When SiPN3 (space group Cc) is calculated with r²SCAN, the cell volume (Z = 4) is 224.0 Å³. When AlS (aluminum monosulfide) (space group P6_3mc) is calculated with r²SCAN+D3(BJ)-ATM, the volume of the conventional unit cell (16 atoms) is 350.0 Å³. We ran r²SCAN on Ti4PtN2 (space group Cmcm) and found that its conventional cell volume (28 atoms) is 350.3 Å³. When rutile-type tantalum dioxide is calculated with RPBE, the unit cell volume is 73.25 Å³ and the number of atoms in the cell is 6. When B2 MgAu (space group Pm-3m) is calculated with BLYP, the volume of the conventional unit cell (Z = 1) is 37.26 Å³ and the volume per atom is 18.63 Å³. When V2CuPtPd12 (space group I4/mmm) is calculated with PET-OMAD-S (machine-learned potential), the unit cell volume (Z = 2) is 451.5 Å³ and the volume per atom is 14.11 Å³. When In2GaBSb4 (space group Pmm2) is calculated with PET-OMAD-S (machine-learned potential), the conventional cell volume is 225.8 Å³ and the number of atoms in the cell is 8. We ran r²SCAN on Ba2PbWO6 (space group C2/m) and found that its unit-cell volume (Z = 2) is 323.9 Å³ and its volume per atom is 16.19 Å³. When LiCu3TiSe4 (space group P-43m) is calculated with r²SCAN, the unit cell volume (Z = 1) is 185.9 Å³. When ZrSnS3Te (space group P3m1) is calculated with r²SCAN+D3(BJ), the volume of the unit cell is 151.2 Å³, the number of atoms in the cell is 6 and the volume per atom is 25.20 Å³. When CoGeF6 (space group R-3) is calculated with r²SCAN+U, the cell volume V (hexagonal axes) is 285.1 Å³ and the number of formula units Z is 3. We ran PBE0 on magnesium aluminate spinel and found that its unit cell volume is 527.0 Å³, its number of formula units Z is 8 and its volume per atom is 9.410 Å³. When Ba4Cu (space group Cmce) is calculated with vdW-DF3-opt2, the cell volume V (20 atoms) is 1009 Å³. When GeO2 (germanium dioxide) (space group P1) is calculated with PBE, the unit cell volume (Z = 6) is 448.9 Å³. We ran HSE06 on Cu2ZnHfTe4 (space group P-42m) and found that its unit cell volume is 232.2 Å³ and its number of atoms in the cell is 8. We ran LDA on NbZr3O8 (space group Pmm2) and found that its cell volume V is 127.5 Å³ and its number of formula units Z is 1.